DFT results

compound  space group  method  result
CsKPuF6  P-31c, trigonal  r2SCAN+U  electrons per atom (filled shells, Pu 5f) 4.6; band centre from the valence band top (filled shells, Pu 5f) -1.15 eV; electrons per atom (filled shells, F 2p) 5.6; band centre from the valence band top (filled shells, F 2p) -2.95 eV
Cs2ZnTiSe4  Fddd  r2SCAN+rVV10  electrons per atom (filled shells, Cs 5p) 6.0; band centre from the valence band top (filled shells, Cs 5p) -7.77 eV; electrons per atom (filled shells, Zn 3d) 10; band centre from the valence band top (filled shells, Zn 3d) -6.24 eV; electrons per atom (filled shells, Ti 3d) 2.8; band centre from the valence band top (filled shells, Ti 3d) -1.67 eV